InPO4 (P3121, trigonal) was studied in DFT (r2SCAN), where its conventional cell volume equals 247.4 Å³ and its number of atoms in the cell equals 18.
Within DFT (r2SCAN), SrN6 (I4/mmm, tetragonal) is found to have a conventional cell volume (14 atoms) of 220.8 Å³.
Pd2Co2Fe3 (R3m, rhombohedral) was studied in DFT (LDA), where its conventional cell volume (hexagonal axes, 21 atoms) equals 246.2 Å³.
SnPt2Si (Pmc21, orthorhombic) was studied in DFT (PBE), where its conventional cell volume equals 146.7 Å³ and its number of formula units Z equals 2.
Within r²SCAN+D3(BJ)+SOC, IrCs3H6 (Fm-3m, cubic) is found to have a conventional cell volume (40 atoms) of 734.9 Å³.
Within SevenNet-0 (machine-learned potential), HfTi3O8 (C222) is found to have a conventional cell volume (24 atoms) of 297.1 Å³ and a volume per atom of 12.38 Å³.
Rh3PtAl4 (Pmmm) was studied in DFT (r2SCAN), where its conventional cell volume (Z = 1) equals 108.2 Å³ and its volume per atom equals 13.53 Å³.
Within PET-OMAD-S (machine-learned potential), fluorite-type MgF2 (Fm-3m) is found to have a conventional cell volume (12 atoms) of 120.1 Å³.